Task: estimate the AMSET without the carriers' screening of phonons (r²SCAN's bands fitted to HSE06's, with spin-orbit coupling) result for Al4SnSb2Te (space group I-42m).
Answer: share of polar phonons in the pure crystal's scattering of holes at 300 K 80 %, ratio of the best axis's peak power factor with holes at 300 K by AMSET to the worst axis's at that doping 1.1, peak power factor with holes at 300 K by AMSET along the best axis 18.2 μW/(cm K²), conductivity with 10¹⁹ holes per cm³ at 300 K by AMSET 204 S/cm and mobility with 10¹⁹ holes per cm³ at 300 K by AMSET 127 cm²/(V s)